Computed values

Q: What does r2SCAN meta-GGA give for monoclinic RuO(PO4) (No. 15) (remark: not an altermagnet)?
A: The degree of spin polarisation of a current flowing in the best direction is 0.00 %, the largest altermagnetic band splitting is 0.00 eV and the mean altermagnetic spin-splitting energy ⟨ΔE⟩ is 0.000 eV.

Q: What does r2SCAN+U give for GdNiO2 (C2/m) (remark: not an altermagnet)?
A: The degree of spin polarisation of a current flowing in the best direction is 0.00 %, the largest altermagnetic band splitting is 0.00 eV and the mean altermagnetic spin-splitting energy ⟨ΔE⟩ is 0.000 eV.

Task: estimate the r2SCAN+U result for tetragonal CuO (copper monoxide) (No. 127) (remark: not an altermagnet).
Answer: degree of spin polarisation of a current flowing in the best direction 0.00 %, largest altermagnetic band splitting 0.00 eV and mean altermagnetic spin-splitting energy ⟨ΔE⟩ 0.000 eV

Q: What does r2SCAN+U give for CuMnO2 (C2/c) (remark: not an altermagnet)?
A: The degree of spin polarisation of a current flowing in the best direction is 0.00 %, the largest altermagnetic band splitting is 0.00 eV and the mean altermagnetic spin-splitting energy ⟨ΔE⟩ is 0.000 eV.